Calculated properties

Within DFT-r2SCAN, Ba3Ag2In4 (space group C2/m) is found to have an elastic modulus c46 of 0.0 GPa.
Within PBEsol+DMFT at 600 K with U = 6.2 eV and a fixed double counting, paramagnetic, Fe7Si2 (space group P-3m1) (u: 6.2, double counting: fixed, bands: pbesol, kelvin: 600) is found to have a DMFT bandgap Eg in the PM phase of 0.0 eV, a maximum persistent local moment μ_loc (one Cartesian component, paramagnetic DMFT) of 2.30 μ_B and a largest equal-time local moment along one axis in DMFT of 2.61 μ_B.
Within PBEsol+DMFT, SnIrFeMn (space group Pmmm, No. 47) is found to have a max. long-lived d moment (PM state) of 3.323 μ_B and a largest instantaneous d-electron local moment of 3.524 μ_B.
Within r2SCAN+rVV10, a-Si0.52B0.28Ge0.12Sr0.08O1.78 (remark: a learned potential made the glass) is found to have a specific heat capacity in the harmonic approximation at 500 K of 0.872 J/(g K) and a specific heat capacity in the harmonic approximation at 600 K of 0.930 J/(g K).
Within DFT-r2SCAN, Ta2Bi4O11 (space group P-1, No. 2) (at 300 K) is found to have a 50% thermal conductivity accumulation frequency at 100 nm grain size of 44 1/cm and a 90% thermal conductivity accumulation frequency at 100 nm grain size of 330 1/cm.
CeBN2 (space group P-1, No. 2) was studied in DFT-r2SCAN, where its Ce 5d orbital occupancy per atom equals 1.3, its centroid of the occupied Ce 5d PDOS (E_VBM = 0) equals -4.54 eV, its Ce 4f orbital occupancy per atom equals 1.2, its centroid of the occupied Ce 4f PDOS (E_VBM = 0) equals -0.66 eV, its B 2p orbital occupancy per atom equals 1.2 and its centroid of the occupied B 2p PDOS (E_VBM = 0) equals -6.29 eV.
Within r2SCAN+SOC, InB4NSb4 (space group R3m, No. 160) is found to have a mean atomic volume of 17.8 Å3/atom.
Within DFT-r2SCAN, calcium titanium trioxide (CaTiO3) (space group Cmcm, No. 63) is found to have an average QTAIM charge of Ca of 1.61 e, an average QTAIM charge of Ti of 2.34 e and an average QTAIM charge of O of -1.32 e.